Computed values

r2SCAN run on LaRhPt4 (Cmmm) finished: elastic modulus c44 = 80.1 GPa, elastic modulus c55 = 73.5 GPa, elastic modulus c66 = 71.8 GPa
r2SCAN run on Rb2In2B2P4O16(OH)2 (P-1) finished: elastic modulus c45 = -1.7 GPa, elastic modulus c46 = -6.2 GPa, elastic modulus c56 = -3.7 GPa
r2SCAN+rVV10 run on C2H8NCl (P2_1/m) finished: elastic modulus c44 = 9.1 GPa, elastic modulus c55 = 10.1 GPa, elastic modulus c66 = 6.2 GPa, elastic modulus c15 = 0.4 GPa, elastic modulus c25 = 0.1 GPa, elastic modulus c35 = 0.6 GPa
r2SCAN+U run on MgCoMnO4 (P2/m) finished: elastic modulus c44 = 83.1 GPa, elastic modulus c55 = 71.2 GPa, elastic modulus c66 = 64.2 GPa, elastic modulus c15 = -0.5 GPa, elastic modulus c25 = -3.2 GPa, elastic modulus c35 = -16.8 GPa
r2SCAN run on Ca2BiRhO6 (P2_1/c) finished: elastic modulus c44 = 71.2 GPa, elastic modulus c55 = 47.6 GPa, elastic modulus c66 = 78.1 GPa, elastic modulus c15 = -4.7 GPa, elastic modulus c25 = 3.5 GPa, elastic modulus c35 = 9.4 GPa
r2SCAN+rVV10 run on C8H18O12U (P-1) finished: elastic modulus c44 = 8.2 GPa, elastic modulus c55 = 7.3 GPa, elastic modulus c66 = 10.2 GPa, elastic modulus c14 = 0.7 GPa, elastic modulus c15 = -2.8 GPa, elastic modulus c16 = -2.2 GPa
r2SCAN run on RhPdPtSn (Pmmm) finished: elastic modulus c11 = 280 GPa, elastic modulus c12 = 167 GPa, elastic modulus c13 = 167 GPa, elastic modulus c22 = 276 GPa, elastic modulus c23 = 164 GPa, elastic modulus c33 = 279 GPa
r2SCAN run on Mg2NiGa (P6_3/mmc) finished: elastic modulus c11 = 158 GPa, elastic modulus c12 = 71.8 GPa, elastic modulus c13 = 40.5 GPa, elastic modulus c33 = 95.9 GPa, elastic modulus c44 = 58.1 GPa